First-principles data

r²SCAN predicts that triclinic BaCu2(AsO4)2 (space group P-1) has a VB1–VB2 splitting in the spin channel of the VBM of 0.01 eV.
r²SCAN predicts that Hf4Zn3Ga (space group Pmm2) has a C11 of 182 GPa, a C12 of 98.6 GPa, a C13 of 95.4 GPa, a C22 of 218 GPa, a C23 of 69.2 GPa and a C33 of 204 GPa.
r2SCAN+rVV10 predicts that Tl3Pr2AcS6 (space group C2/m) has an average Bader volume of Tl of 31.3 Å^3, an average Bader volume of Pr of 20.1 Å^3, an average Bader volume of Ac of 24.6 Å^3 and an average Bader volume of S of 31.6 Å^3.
r²SCAN gives GaCrO4 (space group C2/m) a mass density of 4.35 g/cm3, a formation energy ΔE_cp relative to the most competing phases of 71 meV atom⁻¹ and an energy of cohesion of 4.86 eV per atom.
MS1 gives BaIrCu (space group C2/m) a density of electronic states g(E) within roughly 0.2 eV on either side of the Fermi level of 0.415 states/eV per atom.
HSE predicts that monoclinic Pb8BiIn15O40 (space group Cm) has a calculated E_gap with SO coupling of 1.01 eV.
r²SCAN gives tetragonal TiVCo2 (space group P4/mmm) a G-modulus of 92.0 GPa, an elastic modulus of 237 GPa, a Poisson ratio (ν) of 0.29, a mass density of 7.09 g/cm3, an inverse volume compressibility of 185 GPa and a universal elastic anisotropy index of 0.02.
r²SCAN gives orthorhombic Sr4RhCu3 (space group Pmm2) an ε_2^inter(0.5 eV) of 48, an ε_2^inter(0.75 eV) of 31, an ε_2^inter(1 eV) of 20, an ε_2^inter(1.25 eV) of 16, an ε_2^inter(1.5 eV) of 15 and an ε_2^inter(2 eV) of 11.
r²SCAN predicts that orthorhombic RhCuZn4 (space group Cmcm) has an average partial charge on rhodium by Bader partitioning of -0.71 e, an average partial charge on copper by Bader partitioning of -0.06 e and an average partial charge on zinc by Bader partitioning of 0.19 e.
r²SCAN gives La6Ir2Pt (space group P-31m) a DOS at E_F of 0.76 per eV per atom.
r²SCAN predicts that Sc2NiGa8 (space group P4/mmm) has a plasma frequency of 5.44 eV, a Fermi velocity v_F (rms) of 7.51 ×10⁵ m/s, a ρ_0 × λ of 13.2 ×10⁻¹⁶ Ω m², a lowest plasma frequency ω_p of 3.70 eV, a max. plasma freq. of 6.12 eV and a ρλ along the most favorable axis of 10.7 ×10⁻¹⁶ Ω m².
HSE predicts that Mg at the La position in orthorhombic La3GaO6 (space group Cmc2_1) (8b position, fractional coordinates 0.19, 0.39, 0.04) (remark: further charges may be stable) has an ε(+/−) − E_v of 1.53 eV and an E_c − ε(+/−) of 3.95 eV.
r²SCAN predicts that orthorhombic BaSrPd10 (space group Pmmm) has a spectral width of the indefinite-permittivity range of 0.00 eV and a mean interband ε″ (800–2500 nm) of 34.
r²SCAN gives hexagonal MnAuZn4 (space group P6/mmm) a total magnetic moment per atom of 0.00 μB per atom.
HSE gives tetragonal Pd3AgCu2 (space group P4/mmm) a lowest zone-center optical phonon frequency (negative if imaginary) of 93.83 cm⁻¹.
r²SCAN gives monoclinic U2PdGa3 (space group Cm) a formation enthalpy of -0.45 eV per atom.
r²SCAN predicts that MgPt6Sb (space group Fm-3m) has an ε_2^inter(0.5 eV) of 33, an ε_2^inter(0.75 eV) of 34, an ε_2^inter(1 eV) of 32, an ε_2^inter(1.25 eV) of 25, an ε_2^inter(1.5 eV) of 23 and an ε_2^inter(2 eV) of 27.
r²SCAN gives trigonal Ba9In3O2 (space group P-3m1) a NN Ba–O separation of 2.65 Å and a NN Ba–In separation of 3.92 Å.
r²SCAN gives orthorhombic SrCu5Ga7 (space group Imm2) a CIELAB lightness of 87, a redness (a*) of 0.00, a b* value of 2 and a colour coordinate C* (CIELAB) of 2.
r2SCAN with HSE06 band edges predicts that Mg at the Cu position in tetragonal AgCu2PSe4 (space group I-42m) (Δμ at the growth limit of lowest defect ΔH_f) (remark: further charges may be stable) has an E_f(q = +1, E_F = E_VBM) of 0.47 eV and an E_f(q = 0, E_F = E_VBM) of 1.71 eV.
r²SCAN gives La2Co4InGe3 (space group P-4m2) a calculated band-gap energy of 0.00 eV.
r2SCAN with HSE06 band edges predicts that crystalline Ir3Al on amorphous Al2O3 with 7 O/nm² between them (remark: a learned potential made the glass; doubtful) has a Schottky barrier to the valence band of 3.224 eV.
r2SCAN+rVV10 shifted to the HSE06 gap gives Cs4AuCl3 (space group Cmmm) a RI at 589 nm (along a) of 1.78, a refractive index along the b axis at 589 nm of 1.78 and a refractive index along the c axis at 589 nm of 1.79.
r²SCAN predicts that cubic MoMnCo2 (space group Fm-3m) has a total magnetic moment per atom of 1.69 μB per atom.